Simulation summary

Q: What does DFT (r2SCAN) give for the (001) surface of NdIr2Si2 (P4/nmm)?
A: The surface energy is 1.72 J/m².

Task: estimate the r2SCAN+rVV10 result for the (20-21) surface of Pt2B (P-3m1).
Answer: surface energy 1.75 J/m²

Task: estimate the DFT (r2SCAN) result for a tetragonal W3B2(100) slab (P4/mbm).
Answer: surface energy 3.29 J/m²

Task: estimate the PET-OMat-S (machine-learned potential) result for a tetragonal Fe3Mn(110) slab (P4/mmm) (film 5.9 angstroms in thickness).
Answer: surface energy 2.52 J/m²

Task: estimate the r2SCAN+rVV10 result for a triclinic Re3Tl2Cl18(001) slab (P1) (remark: may be polar).
Answer: surface energy 0.19 J/m²

Q: What does r2SCAN+rVV10 give for the (001) face of orthorhombic Y2Se3 (yttrium(III) selenide) (Fddd)?
A: The surface energy is 0.65 J/m².

Q: What does DFT (r2SCAN) give for the (10-10) surface of Ca2ZrO3 (P63/mmc)?
A: The surface energy is 1.13 J/m².

Q: What does r2SCAN+rVV10 give for a trigonal ReZnCl6(0001) slab (P-31c)?
A: The surface energy is 0.11 J/m².

Task: estimate the DFT (r2SCAN) result for a monoclinic Sc3AsTe(10-1) slab (P21/m) (Te termination above Sc).
Answer: surface energy 0.75 J/m²

Task: estimate the r2SCAN+rVV10 result for a triclinic C6H4AgN5(011) slab (P-1) (H termination above CH, CH, C and CN).
Answer: surface energy 0.13 J/m²

Task: estimate the DFT (r2SCAN) result for a tetragonal Pd2SrAs2(104) slab (I4/mmm).
Answer: surface energy 0.70 J/m²

Task: estimate the EAM (force field) result for a tetragonal Cu7Ag3(110) slab (P4/mmm) (film 4.0 angstroms in thickness).
Answer: surface energy 1.18 J/m²

Task: estimate the DFT (r2SCAN) result for a tetragonal Al5Ti3(201) slab (P4/mmm).
Answer: surface energy 1.50 J/m²

Q: What does r2SCAN+rVV10 give for a monoclinic Y4AsTe2Se(111) slab (P2/m) (2 Y termination above AsTe2Se)?
A: The surface energy is 0.71 J/m².

Q: What does r2SCAN+rVV10 give for a tetragonal CuAg2SbTe4(102) slab (I-42m)?
A: The surface energy is 0.34 J/m².

Q: What does DFT (r2SCAN) give for the (111) face of orthorhombic NiGe2 (nickel digermanide) (Cmce) (spin-unpolarized)?
A: The surface energy is 0.74 J/m².

Task: estimate the DFT (r2SCAN) result for the (01-12) surface of Li5BaYCdBiSb3 (P3m1).
Answer: surface energy 0.49 J/m²

Q: What does DFT (r2SCAN) give for the (112) surface of Mn3Al5 (I4/mmm)?
A: The surface energy is 1.52 J/m².

Task: estimate the DFT (r2SCAN) result for the (10-10) face of hexagonal Cr2GaC (chromium gallium carbide) (P63/mmc) (Ga (out of Cr2Ga) termination above 2 Cr (out of Cr2Ga) and 2 C).
Answer: surface energy 1.87 J/m²

Task: estimate the DFT (r2SCAN) result for a cubic Al2ZnNi(311) slab (Fm-3m) (spin-unpolarized).
Answer: surface energy 0.54 J/m²

Q: What does DFT (r2SCAN) give for a rhombohedral Al2CoFe4(10-17) slab (R-3m)?
A: The surface energy is 2.21 J/m².

Q: What does DFT (r2SCAN) give for the (010) face of monoclinic Ba3TeO6 (barium orthotellurate) (P21/c)?
A: The surface energy is 0.88 J/m².

Task: estimate the r2SCAN+rVV10 result for a trigonal Ca2Na2N(01-14) slab (P-3m1).
Answer: surface energy 0.47 J/m²

Q: What does DFT (r2SCAN) give for an orthorhombic GaMgBO4(010) slab (Imma) (remark: perhaps lowered by a distortion)?
A: The surface energy is 0.42 J/m².